Computed values

compound, space group, case, functional, remark, result
monoclinic BaVO2(AsO4), "P21/c, no. 14", hole transport, HSE06 + spin-orbit coupling, -, thermopower S with 1e+18 carriers/cm³ at 300 K 694 uV/K; thermopower S with 1e+19 carriers/cm³ at 300 K 495 uV/K; thermopower S with 1e+20 carriers/cm³ at 300 K 297 uV/K; thermopower S with 1e+21 carriers/cm³ at 300 K 99 uV/K
Rb2ZnI4, P21/m, electrons, r2SCAN + spin-orbit coupling, -, thermopower S with 1e+18 carriers/cm³ at 900 K -603 uV/K; thermopower S with 1e+19 carriers/cm³ at 900 K -406 uV/K; thermopower S with 1e+20 carriers/cm³ at 900 K -218 uV/K; thermopower S with 1e+21 carriers/cm³ at 900 K -56 uV/K
zinc-blende ZnS, "F-43m, no. 216", europium on the zinc site, HSE06, -, emission bandwidth at 300 K for electron capture by a center of charge +1 0.35 eV
Ba2(BO3)I, P-3m1, -, r²SCAN, -, electric field gradient Vzz at B 2.67 ×10²¹ V/m²; B quadrupolar asymmetry parameter ηQ 0.00; absolute value of the nuclear quadrupole coupling constant of boron 2.62 MHz; max. NQR freq. (B) 1.31 MHz; electric field gradient Vzz at O -4.75 ×10²¹ V/m²; O quadrupolar asymmetry parameter ηQ 0.97
monoclinic YTiTaO6 (110) surface, "Cm, no. 8", -, r²SCAN, -, surface energy γ 1.07 J/m²
triclinic CaFe4(PO4)4, "P1, no. 1", -, r2SCAN+U, -, elastic tensor component C24 -11.4 GPa; elastic tensor component C25 -0.2 GPa; elastic tensor component C26 -1.2 GPa; elastic tensor component C34 -5.9 GPa; elastic tensor component C35 7.4 GPa; elastic tensor component C36 -0.6 GPa
Rb3FeO3, C2/m, -, r2SCAN+U, -, volume 20.2 Å3/atom
rhombohedral Na3La3SnS8, "R-3m, no. 166", 119Sn Mössbauer resonance, r2SCAN+rVV10, -, Sn Mössbauer isomer shift with respect to CaSnO3 or SnO2 1.07 mm/s; Sn quadrupole splitting 0.10 mm/s; electric field gradient Vzz at Sn -1.21 ×10²¹ V/m²; Sn quadrupolar asymmetry parameter ηQ 0.00
orthorhombic Pd6Zn5Sb, "Cmmm, no. 65", -, r²SCAN, -, formation energy from the elements -0.50 eV/atom
hexagonal Zr2CAs, "P63/mmc, no. 194", -, r²SCAN, -, Im ε_inter at ħω = 3 eV 14; Im ε_inter at ħω = 5 eV 9.1
cubic NbNi4Ag, "F-43m, no. 216", -, r²SCAN, -, λ at the reflectance dip 550 nm; dip reflectance 57 %
orthorhombic YIrGe2, "Immm, no. 71", -, r2SCAN + spin-orbit coupling, "The undoped crystal's own electrons and holes change the coefficient by 10 μV/K or more up to 10²¹ per cm³ at 300 K, up to 10²¹ at 600 K and up to 10²¹ at 900 K, and the second set's often at heavier doping and lower temperature too. Those values, of which some even have their sign reversed, hang on the overlap, and on giving electrons and holes the same relaxation time. HSE06 gives these bands no gap", undoped Seebeck coefficient α at 300 K (scattering rate ∝ DOS) -10 uV/K; undoped Seebeck coefficient α at 600 K (scattering rate ∝ DOS) -16 uV/K; undoped Seebeck coefficient α at 900 K (scattering rate ∝ DOS) -16 uV/K
cubic ordered In0.125Ga0.875As, "F-43m, no. 216", "indium vacancy, in the growth that favours it most", r2SCAN with HSE06 band edges, -, formation energy at the VBM for charge state -2 3.50 eV; formation energy at the VBM for charge state -3 4.18 eV
In5Bi, R32, "(10-11) surface, ending in In over In and In", r²SCAN, -, work function 3.93 eV
tetragonal Y2Sc4Si3O2, "I4/mmm, no. 139", -, r²SCAN, -, spontaneous magnetization 0.046 T; spin polarization at the Fermi level 7 %
tetragonal GdPuMn2As2O2, "P4mm, no. 99", -, HSE06, -, computed direct band gap 1.36 eV
tetragonal Mg6NiCrO8, "P4/mmm, no. 123", -, r2SCAN+U, -, net spin moment 0.00 μB/atom
fluorite-type PtSn2, -, "+2.4% biaxial strain in the (110) plane, other dimensions held", optB88-vdW, without LO-TO splitting, highest-frequency Γ mode without LO–TO splitting 119 cm^-1
Cd7ZnTe8, F-43m, Al on Zn's site, HSE06, further charges may be stable, (+1/0) charge transition level above the VBM 1.59 eV; donor ionization energy (+1/0) 0.01 eV
TaZr2W2Mo, Amm2, -, PET-OMAD-S (machine-learned potential), -, lowest optical phonon frequency at Γ (imaginary shown as negative) 94.29 cm^-1
ErBi2O4Cl, P4/mmm, -, r²SCAN, -, vib. free energy (50 K) 48 meV atom⁻¹; vib. free energy (100 K) 45 meV atom⁻¹; vib. free energy (200 K) 30 meV atom⁻¹; vib. free energy (298 K) 6 meV atom⁻¹; vib. free energy (600 K) -107 meV atom⁻¹; vib. free energy (1000 K) -313 meV atom⁻¹
orthorhombic K2PbSnO4, "Pmn21, no. 31", -, r2SCAN + spin-orbit coupling, -, spin-orbit-induced spin splitting in the valence band 0.00 meV; spin splitting of the conduction band 75 meV; spin-splitting coefficient αCB 0.48 eV Å
orthorhombic Ca2In3, "Fdd2, no. 43", -, r²SCAN, -, average Bader volume of Ca 16.2 Å^3; average Bader volume of In 36.4 Å^3
tetragonal Fe2Pd3Cu, "P4/mmm, no. 123", -, r2SCAN+SOC, -, net spin moment 1.20 μB/atom
Na2BeB2O5, C2/c, -, r²SCAN, -, electric field gradient Vzz at Na -1.18 ×10²¹ V/m²; Na quadrupolar asymmetry parameter ηQ 0.71; absolute value of the nuclear quadrupole coupling constant of sodium 2.96 MHz; max. NQR freq. (Na) 1.60 MHz; electric field gradient Vzz at Be 0.107 ×10²¹ V/m²; Be quadrupolar asymmetry parameter ηQ 0.99
CuCrO2, P63/mmc, -, GW (G₀W₀@r2SCAN), -, quasiparticle residue at the top of the valence band 0.68; spectral weight of the quasiparticle peak at the CBM 0.72
orthorhombic BaHoCuTe3, "Cmcm, no. 63", -, r2SCAN+rVV10, -, absolute value of the nuclear quadrupole coupling constant of copper 3.05 MHz; max. NQR freq. (Cu) 1.76 MHz
rock-salt LaAs, -, -, r2SCAN+rVV10, -, average phonon frequency of the La atoms 110 cm^-1; average phonon frequency of the As atoms 138 cm^-1
orthorhombic SrGa2Se4, "Cccm, no. 66", at 300 K, r2SCAN+rVV10, -, wavenumber below which vibrational modes carry 50% of the heat current 40 cm^-1; wavenumber below which vibrational modes carry 90% of the heat current 116 cm^-1
monoclinic Ga2Se2S, "Cc, no. 9", -, r²SCAN, -, specific heat at constant volume at 298 K 0.350 J/g·K
monoclinic Ba6S5, "C2/m, no. 12", -, r2SCAN+rVV10, -, elastic tensor component C46 9.0 GPa
monoclinic SrLa5As6, "C2/m, no. 12", -, r2SCAN+rVV10, -, volume-normalised absorption cross-section of a small spherical particle in water over 400–700 nm 12 μm²/μm³; volume-normalised absorption cross-section of a small spherical particle in water over 700–1350 nm 8.0 μm²/μm³